Computed values

- Ga6Pt4Ba in P-6m2: r²SCAN volume of the conventional unit cell (Z = 1) 195.9 Å³, volume per atom 17.81 Å³
- In3GaP2As2 in P3m1: GGA-PBE volume of the conventional unit cell 216.7 Å³, number of atoms in the cell 8
- Ta4ZnC2S in P-6m2: SevenNet-0 (machine-learned potential) cell volume V (8 atoms) 114.3 Å³
- Ag3AuY2 in P4mm: HSE12 cell volume V 128.0 Å³, number of formula units Z 1
- Ta8CsSi2Te8 in P422: r²SCAN conventional cell volume 539.6 Å³, number of atoms in the cell 19
- hcp La in P6_3/mmc: HSE volume of the conventional unit cell (2 atoms) 78.77 Å³, volume per atom 39.38 Å³
- Mo3WSe8 in Pmm2: GFN1-xTB (tight binding) (remark: doubtful: it relaxed to a cell whose proportions differ from the given one's by over 8%) conventional cell volume 236.9 Å³, number of formula units Z 1, volume per atom 19.74 Å³
- V12IrSi3 in Pmmm: r²SCAN unit cell volume (16 atoms) 207.2 Å³, volume per atom 12.95 Å³
- HfSiCSn in R3m: GGA-PBEsol unit cell volume (hexagonal axes) 220.5 Å³, number of formula units Z 3
- Cu2BeSiS4 in Aem2: HSE conventional cell volume (32 atoms) 539.6 Å³
- CoSc2 in I4/mcm: r²SCAN cell volume 224.9 Å³, number of formula units Z 4
- Al2Ti6P in P-62m: r²SCAN volume of the unit cell (Z = 1) 145.6 Å³
- CrAl4 in I4/m: GGA-PBEsol volume of the unit cell (Z = 2) 142.6 Å³
- Zr3Se2 in I4/mmm: rVV10 cell volume 225.5 Å³, number of formula units Z 2
- Bi3Se3S in P2_1/m: r2SCAN+rVV10 unit-cell volume (Z = 2) 397.3 Å³, volume per atom 28.38 Å³
- Rh3V2Nb in P4/mmm: rVV10 cell volume V 88.33 Å³, number of formula units Z 1
- Tl2SiSe3 in P-1: SevenNet-0 (machine-learned potential) cell volume (12 atoms) 394.1 Å³, volume per atom 32.84 Å³
- Ti6Mo2CuNi3 in I4mm: r²SCAN unit cell volume (24 atoms) 343.6 Å³
- anatase-type SnO2 in I4_1/amd: AM05 conventional cell volume 166.1 Å³, number of atoms in the cell 12
- FeMn5Ge3 in P6_3/mcm: r²SCAN conventional cell volume 248.9 Å³, number of atoms in the cell 18
- Hg5SeTe4 in Imm2: PBEsol+D3(BJ) unit cell volume 662.9 Å³, number of formula units Z 2
- Al5Ag3Ba in Cmcm: r²SCAN volume of the unit cell 752.0 Å³, number of formula units Z 4, volume per atom 20.89 Å³
- PbCdO3 in R-3: HISS+SOC conventional cell volume (hexagonal axes, 30 atoms) 407.1 Å³
- Pt2WV in Cmmm: HISS+SOC unit cell volume (8 atoms) 115.2 Å³, volume per atom 14.39 Å³
- TiPdAlAs in Pmn21: PET-MAD-S 1.6 (machine-learned potential) unit cell volume (8 atoms) 136.2 Å³, volume per atom 17.02 Å³
- Sb2STe2 in P2/m: rev-vdW-DF2 unit cell volume 300.3 Å³, number of formula units Z 2
- Al8Rh3Ni in Pm-3m: PET-OMat-S (machine-learned potential) conventional cell volume (Z = 1) 197.8 Å³
- Fe4TaMg in F-43m: r²SCAN cell volume V (24 atoms) 319.4 Å³, volume per atom 13.31 Å³
- LuFClI in R3m: PBEsol+D3(BJ) unit cell volume (hexagonal axes) 266.3 Å³, number of atoms in the cell 12
- Ni2Al2O2(AsO3)(AsO4) in P21/m: r2SCAN+U conventional cell volume 337.5 Å³, number of atoms in the cell 30, volume per atom 11.25 Å³
- Ti2VRh in P4/mmm: HSE unit cell volume (Z = 1) 58.37 Å³
- B2 RhGd: r2SCAN+D3 unit cell volume (Z = 1) 40.16 Å³, volume per atom 20.08 Å³